Calculated properties

We ran LDA on Sc2SeS (R3m) and found that its density of states within about 0.2 eV of the Fermi energy is 0.208 states/eV per atom and its mean magnitude of the group velocity on the Fermi surface is 2.880 10⁵ m/s.

When kagome FeGe is calculated with r²SCAN, the lowest zone-centre optic mode frequency (negative when imaginary) is 113.7 cm-1.

When Ta4Cu3 (P6/mmm) is calculated with r²SCAN, the perceptual lightness L* is 78, the CIELAB a* is 1, the b* value is -4 and the C* value in CIELAB color space is 4.

We ran PET-OMat-S (machine-learned potential) on MgCd3STe3 (R3m) and found that its average volume per atom is 33.2 Å3/atom.

We ran r²SCAN on chalcopyrite CdSnP2 (I-42d) (temperature: 300) and found that its largest principal value of the r2SCAN BTE lattice thermal conductivity tensor at room temperature is 17.53 W/mK, its average lattice thermal conductivity κL at room temperature without isotope scattering (Boltzmann transport equation, r2SCAN) is 17.86 W/mK, its fractional four-phonon contribution to the inverse lifetime of heat-carrying phonons at room temperature from Boltzmann transport theory at the r2SCAN level is 16.6 %, its Λ50 at room temperature (phonon BTE, r2SCAN) is 328.2 nm, its BTE-calculated LTC along the a axis at room temperature using r2SCAN is 16.90 W/mK and its lattice contribution to the thermal conductivity along b at room temperature (Boltzmann transport, r2SCAN meta-GGA) is 16.90 W/mK. Measurements on CdSnP2 (I-42d) find a thermal conductivity of 14 W/(m K) (chalcopyrite, 300 K).

We ran HSE06 on a Li-for-Ca substitution (LiCa) in CaIn2O4 (Fd-3m) (remark: further charges may be stable) and found that its (+/0) CTL above the VBM is 0.47 eV, its (+/0) CTL below the CBM is 3.09 eV, its (0/-) CTL above the VBM is 0.77 eV and its (0/-) CTL below the CBM is 2.79 eV.

We ran r²SCAN on rock-salt PbTe (+2.4% [111] uniaxial strain) and found that its lowest zone-centre optic mode frequency (negative when imaginary) is -27.20 cm-1.

When Pt3CuZn (C2/c) is calculated with r²SCAN, the Pt–Cu nearest-neighbor distance is 2.63 Å and the Pt–Zn nearest-neighbor distance is 2.65 Å.